DFT results

InAlP2 [P3m1] | revTPSS | cell volume V: 92.29 Å³ | number of formula units Z: 1
KNa₂Cu₃Te₃ [P6₃/mmc, No. 194] | r²SCAN+rVV10 | cell volume V: 445.0 Å³ | number of formula units Z: 2
C₄H₁₀O₆Zn [C2/c, No. 15] | r²SCAN+rVV10 | cell volume V: 767.8 Å³ | number of atoms in the cell: 84 | volume per atom: 9.140 Å³
Co3In3P4 [Cmc21] | r²SCAN+rVV10 | cell volume V: 657.2 Å³ | number of atoms in the cell: 40
MnFe₂PtNi₁₂ [R-3m, No. 166] | PET-OMat-S (machine-learned potential) | cell volume V (hexagonal axes): 546.7 Å³ | number of formula units Z: 3
NbF₃ [Pm-3m, No. 221] | r2SCAN meta-GGA | cell volume V (Z = 1): 70.96 Å³ | volume per atom: 17.74 Å³
YBO₃ [R-3c, No. 167] | HSE06 hybrid DFT | cell volume V (hexagonal axes): 355.8 Å³ | number of atoms in the cell: 30 | volume per atom: 11.86 Å³
TaReC [P4/nmm] | r2SCAN meta-GGA | cell volume V: 74.16 Å³ | number of atoms in the cell: 6 | volume per atom: 12.36 Å³